Simulation summary

AlMgY<sub>2</sub> (P4/mmm) was studied in LDA, where its unit-cell volume equals 94.65 Å³, its number of formula units Z equals 1 and its volume per atom equals 23.66 Å³. Within r2SCAN+U, molybdenum(II) oxide (P-4m2) is found to have a unit-cell volume of 76.44 Å³ and a number of formula units Z of 3. Within PBEsol, N<sub>2</sub>ScZr (P4/mmm) is found to have a unit-cell volume (4 atoms) of 45.76 Å³. AlB<sub>2</sub>N<sub>2</sub>P (P3m1) was studied in LAK, where its unit-cell volume equals 58.14 Å³, its number of atoms in the cell equals 6 and its volume per atom equals 9.689 Å³. Cu<sub>3</sub>IrNbRu<sub>3</sub> (P3m1) was studied in PBEsol, where its unit-cell volume (Z = 2) equals 213.3 Å³ and its volume per atom equals 13.33 Å³. As<sub>3</sub>CuZr<sub>2</sub> (P-4m2) was studied in r²SCAN, where its unit-cell volume equals 110.7 Å³, its number of formula units Z equals 1 and its volume per atom equals 18.45 Å³. Within r2SCAN+rVV10, As<sub>2</sub>Cl<sub>4</sub>Hg<sub>4</sub>Zn (I-4) is found to have a unit-cell volume (Z = 2) of 718.1 Å³ and a volume per atom of 32.64 Å³. Within PBEsol, CdCu<sub>3</sub> (Pm-3m) is found to have a unit-cell volume of 53.27 Å³, a number of atoms in the cell of 4 and a volume per atom of 13.32 Å³. Within r²SCAN, hexagonal barium aluminum oxide (P6<sub>3</sub>) is found to have a unit-cell volume of 832.2 Å³, a number of atoms in the cell of 56 and a volume per atom of 14.86 Å³. FeI<sub>6</sub>Pb<sub>2</sub> (Fm-3m) was studied in LDA, where its unit-cell volume equals 1094 Å³, its number of formula units Z equals 4 and its volume per atom equals 30.38 Å³. Within PBEsol, GeSiTiZr<sub>3</sub> (P-6m2) is found to have a unit-cell volume of 106.6 Å³ and a number of atoms in the cell of 6. Within PBEsol, Au<sub>2</sub>Bi (P6<sub>3</sub>/mmc) is found to have a unit-cell volume (6 atoms) of 127.9 Å³. Within N12, F<sub>6</sub>GaLiRb<sub>2</sub> (Fm-3m) is found to have a unit-cell volume (40 atoms) of 540.5 Å³ and a volume per atom of 13.51 Å³. CrBr3 (R-3) was studied in optB88-vdW, where its unit-cell volume (hexagonal axes, Z = 6) equals 641.5 Å³. Within PBE+D3(BJ), selenious anhydride (Pmc2<sub>1</sub>) is found to have a unit-cell volume of 176.9 Å³ and a number of formula units Z of 4. Within r²SCAN, C<sub>4</sub>NbSi<sub>2</sub>Ta (P3m1) is found to have a unit-cell volume (8 atoms) of 98.34 Å³ and a volume per atom of 12.29 Å³.